Computed values

Crystal  Space group  expt.  Functional  Result
tetragonal FeNiPd6  P4/mmm, #123  -  r²SCAN  energy above the hull (EAH) 45 meV/atom; E_coh per atom 4.31 eV/atom; N(E_F) 0.87 per eV per atom; unrenormalized Sommerfeld coefficient γ_0 16.48 mJ/(mol K²); density 10.96 g/cm3
tetragonal NiPdPt2  P4/mmm, #123  -  r²SCAN  energy above the hull (EAH) 63 meV/atom; E_coh per atom 5.09 eV/atom; N(E_F) 1.38 per eV per atom; unrenormalized Sommerfeld coefficient γ_0 13.04 mJ/(mol K²); density 16.27 g/cm3; E_form (SOC) -0.054 eV/atom
trigonal La2Au6Ga  P-3m1, #164  -  r²SCAN  energy above the hull (EAH) 49 meV/atom; E_coh per atom 4.17 eV/atom; N(E_F) 0.40 per eV per atom; unrenormalized Sommerfeld coefficient γ_0 8.46 mJ/(mol K²); density 13.01 g/cm3; E_form (SOC) -0.698 eV/atom
tetragonal NdNi2Si2  I4/mmm, #139  -  r²SCAN  energy above the hull (EAH) 0.0 meV/atom; N(E_F) 0.61 per eV per atom; unrenormalized Sommerfeld coefficient γ_0 7.20 mJ/(mol K²); density 6.76 g/cm3
Pt2Cu5Au  I4/mmm  -  r²SCAN  energy above the hull (EAH) 27 meV/atom; E_coh per atom 4.40 eV/atom; N(E_F) 0.30 per eV per atom; unrenormalized Sommerfeld coefficient γ_0 5.60 mJ/(mol K²); density 14.11 g/cm3; E_form (SOC) -0.114 eV/atom
Mn12Zn4CN3  P4/mmm  -  r²SCAN  energy above the hull (EAH) 0.0 meV/atom; E_coh per atom 3.64 eV/atom; N(E_F) 0.41 per eV per atom; unrenormalized Sommerfeld coefficient γ_0 19.4 mJ/(mol K²); density 6.53 g/cm3
rhombohedral Ta2VCr3  R-3m, #166  -  r²SCAN  energy above the hull (EAH) 21 meV/atom; E_coh per atom 5.21 eV/atom; N(E_F) 0.56 per eV per atom; unrenormalized Sommerfeld coefficient γ_0 7.92 mJ/(mol K²); density 11.28 g/cm3; E_form (SOC) -0.036 eV/atom
tetragonal ScCoSn4  I4/mcm, #140  -  r²SCAN  energy above the hull (EAH) 115 meV/atom; E_coh per atom 3.76 eV/atom; N(E_F) 0.41 per eV per atom; unrenormalized Sommerfeld coefficient γ_0 5.82 mJ/(mol K²); density 7.36 g/cm3; E_form (SOC) -0.123 eV/atom
rhombohedral Nd2Fe15Co2  R-3m, #166  -  r²SCAN  energy above the hull (EAH) 110 meV/atom; N(E_F) 0.64 per eV per atom; unrenormalized Sommerfeld coefficient γ_0 28.5 mJ/(mol K²); density 7.73 g/cm3; total magnetization excluding 4f moments 42.08 μB per formula unit
orthorhombic V6Si5  Ibam, #72  V6Si5 (Ti6Ge5 type, Immm): density 5.09 g/cm³  r²SCAN  energy above the hull (EAH) 6 meV/atom; E_coh per atom 5.24 eV/atom; N(E_F) 0.61 per eV per atom; unrenormalized Sommerfeld coefficient γ_0 15.7 mJ/(mol K²); density 5.21 g/cm3
tetragonal Cu2PtIn  P4/mmm, #123  -  r²SCAN  energy above the hull (EAH) 75 meV/atom; E_coh per atom 4.21 eV/atom; N(E_F) 0.36 per eV per atom; unrenormalized Sommerfeld coefficient γ_0 3.40 mJ/(mol K²); density 12.4 g/cm3; E_form (SOC) -0.224 eV/atom
tetragonal La2ScGe2  P4/mbm, #127  -  r²SCAN  energy above the hull (EAH) 61 meV/atom; E_coh per atom 4.81 eV/atom; N(E_F) 0.53 per eV per atom; unrenormalized Sommerfeld coefficient γ_0 6.25 mJ/(mol K²); density 5.92 g/cm3